Calculated properties

the GaP(100) (F-43m)/ZnSnP2(100) (I-42d) heterojunction, coincidence cell 3 was studied in r2SCAN+rVV10 with dielectric-dependent hybrid r2SCAN band edges (remark: not checked against measurements), where its band offset VBM(GaP) − VBM(ZnSnP2) equals -0.23 eV and its band offset CBM(GaP) − CBM(ZnSnP2) equals 0.29 eV. Within r2SCAN+rVV10 with HSE06 band edges, the Tb2O2Te(102) (I4/mmm)/SnO(001) (P4/nmm) heterojunction (remark: 4f levels left out) is found to have a band offset VBM(Tb2O2Te) − VBM(SnO) of -0.01 eV and a band offset CBM(Tb2O2Te) − CBM(SnO) of 1.51 eV. Within r2SCAN+rVV10 with HSE06 band edges, the NaF(100) (Fm-3m)/Na2HgO2(110) (I4/mmm) heterojunction is found to have a band offset VBM(NaF) − VBM(Na2HgO2) of -3.11 eV and a band offset CBM(NaF) − CBM(Na2HgO2) of 2.94 eV. P4/nmm AgLaOS(001) on P63/mmc LaSeF(10-10) was studied in r2SCAN+rVV10 with HSE06 band edges, where its band offset VBM(AgLaOS) − VBM(LaSeF) equals 0.908 eV and its band offset CBM(AgLaOS) − CBM(LaSeF) equals 0.854 eV. Within r2SCAN+rVV10 with HSE06 band edges, the MoS2(0001) (R3m)/LaCuOSe(102) (P4/nmm) heterojunction is found to have a band offset VBM(MoS2) − VBM(LaCuOSe) of -0.523 eV and a band offset CBM(MoS2) − CBM(LaCuOSe) of -1.74 eV. the Ca4As2O(103) (I4/mmm)/Sb2Se3(100) (Pnma) heterojunction was studied in r2SCAN+rVV10 with HSE06 band edges, where its band offset VBM(Ca4As2O) − VBM(Sb2Se3) equals 0.0491 eV and its band offset CBM(Ca4As2O) − CBM(Sb2Se3) equals 0.568 eV. Within r2SCAN+rVV10 with HSE06 band edges, the CaI2(0001) (P-3m1)/Al4C3(0001) (R-3m) heterojunction is found to have a band offset VBM(CaI2) − VBM(Al4C3) of -2.27 eV and a band offset CBM(CaI2) − CBM(Al4C3) of -0.136 eV. Within r2SCAN+rVV10 with HSE06 band edges, the BiOCl(001) (P4/nmm)/NaInS2(10-14) (R-3m) heterojunction is found to have a band offset VBM(BiOCl) − VBM(NaInS2) of -1.99 eV and a band offset CBM(BiOCl) − CBM(NaInS2) of -1.43 eV. the BN(0001) (P63/mmc)/Ba2ZrS4(101) (I4/mmm) heterojunction was studied in r2SCAN+rVV10 with HSE06 band edges, where its band offset VBM(BN) − VBM(Ba2ZrS4) equals -1.27 eV and its band offset CBM(BN) − CBM(Ba2ZrS4) equals 2.88 eV. the CsPbF3(110) (Pm-3m)/CdS(11-20) (P63mc) heterojunction was studied in r2SCAN+rVV10 with HSE06 band edges, where its band offset VBM(CsPbF3) − VBM(CdS) equals 0.313 eV. Within r2SCAN+rVV10 with HSE06 band edges, the CuBr(100) (F-43m)/ZnGeAs2(100) (I-42d) heterojunction, coincidence cell 2 (remark: not checked against measurements) is found to have a band offset VBM(CuBr) − VBM(ZnGeAs2) of -0.37 eV and a band offset CBM(CuBr) − CBM(ZnGeAs2) of 0.80 eV. Within r2SCAN+rVV10 with HSE06 band edges, the Ca2GeO4(010) (Pnma)/LaAlO3(110) (Pm-3m) heterojunction is found to have a band offset VBM(Ca2GeO4) − VBM(LaAlO3) of -0.858 eV and a band offset CBM(Ca2GeO4) − CBM(LaAlO3) of -0.274 eV.